{"compound": "tetragonal Al4CuRu", "space_group": "I422, no. 97", "method": "PBEsol", "unit cell volume [Å³]": 180.7, "number of formula units Z": 2, "volume per atom [Å³]": 15.06}
{"compound": "monoclinic Ge5Se5S", "space_group": "Cm, no. 8", "method": "PBEsol", "unit cell volume (Z = 2) [Å³]": 472.0, "volume per atom [Å³]": 21.45}
{"compound": "trigonal TaAl2C3", "space_group": "P-3m1, no. 164", "method": "PBEsol", "unit cell volume [Å³]": 61.04, "number of atoms in the cell": 6, "volume per atom [Å³]": 10.17}
{"compound": "Ga3AlAsP2Sb", "space_group": "Pmm2", "method": "PET-OMat-S (machine-learned potential)", "unit cell volume [Å³]": 189.1, "number of formula units Z": 1}
{"compound": "TaFe6P4", "space_group": "P-6m2", "method": "r2SCAN", "unit cell volume [Å³]": 128.0, "number of atoms in the cell": 11}
{"compound": "tetragonal WTa2B2", "space_group": "P4/mbm, no. 127", "method": "PBE", "unit cell volume [Å³]": 123.1, "number of atoms in the cell": 10}
{"compound": "monoclinic TaGaAs2Br2", "space_group": "Pm, no. 6", "method": "PET-MAD-S 1.6+D3(BJ) (machine-learned potential)", "unit cell volume (Z = 1) [Å³]": 140.4, "volume per atom [Å³]": 23.40}
{"compound": "rhombohedral TaLiO3", "space_group": "R-3c, no. 167", "method": "SevenNet-0 (machine-learned potential)", "unit cell volume (hexagonal axes) [Å³]": 328.7, "number of atoms in the cell": 30}
{"compound": "TaV2WO8", "space_group": "Cmm2", "method": "SevenNet-l3i5 (machine-learned potential)", "remark": "not the ground state; doubtful: it relaxed to a cell whose proportions differ from the given one's by over 8%", "unit cell volume (24 atoms) [Å³]": 276.6}
{"compound": "tetragonal B2NAs", "space_group": "P-4m2, no. 115", "method": "LDA", "unit cell volume [Å³]": 37.09, "number of atoms in the cell": 4}
{"compound": "wurtzite CdS", "space_group": "P63mc", "method": "RPBE+D3", "unit cell volume [Å³]": 102.5, "number of formula units Z": 2}
{"compound": "trigonal Ga2AsSb", "space_group": "P3m1, no. 156", "method": "PBE", "unit cell volume [Å³]": 107.4, "number of formula units Z": 1}
{"compound": "monoclinic InBi2SbS6", "space_group": "Cm, no. 8", "method": "r2SCAN+D3(BJ)", "unit cell volume (Z = 2) [Å³]": 495.0}
{"compound": "monoclinic Zr3GeSi2N8", "space_group": "Pm, no. 6", "method": "LDA", "unit cell volume (Z = 1) [Å³]": 186.4}
{"compound": "rhombohedral BiNaTe2", "space_group": "R3m, no. 160", "method": "r2SCAN", "unit cell volume (hexagonal axes) [Å³]": 405.4, "number of formula units Z": 3, "volume per atom [Å³]": 33.78}
{"compound": "monoclinic MoZrTi2Te8", "space_group": "P2/m, no. 10", "method": "r2SCAN+rVV10", "remark": "doubtful", "unit cell volume [Å³]": 337.1, "number of atoms in the cell": 12}
{"compound": "orthorhombic HgCd2S2Se", "space_group": "Imm2, no. 44", "method": "PBEsol", "unit cell volume [Å³]": 313.6, "number of formula units Z": 2}
{"compound": "orthorhombic TaTiGe4", "space_group": "F222, no. 22", "method": "PET-OMAD-S (machine-learned potential)", "unit cell volume [Å³]": 375.5, "number of atoms in the cell": 24, "volume per atom [Å³]": 15.65}
{"compound": "trigonal SnSb2Te3", "space_group": "P-3m1, no. 164", "method": "r2SCAN+rVV10", "unit cell volume (Z = 2) [Å³]": 382.4}
{"compound": "YMgInTe3", "space_group": "Cmcm", "method": "r2SCAN+rVV10", "unit cell volume [Å³]": 774.7, "number of atoms in the cell": 24, "volume per atom [Å³]": 32.28}
{"compound": "orthorhombic CaBaSrNSb", "space_group": "Pmmm, no. 47", "method": "vdW-DF2", "unit cell volume [Å³]": 150.9, "number of formula units Z": 1, "volume per atom [Å³]": 30.18}
{"compound": "tetragonal HfS", "space_group": "I4_1md, no. 109", "method": "MS1", "unit cell volume [Å³]": 135.3, "number of formula units Z": 4}
{"compound": "tetragonal NiCeLa2O6", "space_group": "P4/mmm, no. 123", "method": "r2SCAN+U", "unit cell volume (10 atoms) [Å³]": 141.7}
{"compound": "orthorhombic Sn2F3Br", "space_group": "Cmcm, no. 63", "method": "r2SCAN+rVV10", "unit cell volume [Å³]": 495.0, "number of atoms in the cell": 24}